First-principles data

When TaW2Ge in P4/nmm is calculated with r2SCAN, the unit cell volume (Z = 2) is 128.3 Å³.
We ran PBE on MnFeCoGe in F-43m and found that its unit cell volume is 185.8 Å³, its number of formula units Z is 4 and its volume per atom is 11.61 Å³.
When PtZn3 in P-6m2 is calculated with optB88-vdW, the unit cell volume (Z = 1) is 60.68 Å³ and the volume per atom is 15.17 Å³.
When Ti2Se3 in P21/m is calculated with r2SCAN, the unit cell volume is 206.4 Å³ and the number of formula units Z is 2.
When CsAuIn2S4 in P-3m1 is calculated with r2SCAN+rVV10, the unit cell volume (Z = 1) is 200.1 Å³.
When AlSb is calculated with optB88-vdW, the unit cell volume (Z = 4) is 242.7 Å³ and the volume per atom is 30.34 Å³.
We ran r2SCAN on Li2BaNb2O7 in I4/mmm and found that its unit cell volume is 286.9 Å³ and its number of formula units Z is 2.
When LiMgHgP in F-43m is calculated with WC, the unit cell volume (Z = 4) is 281.2 Å³ and the volume per atom is 17.57 Å³.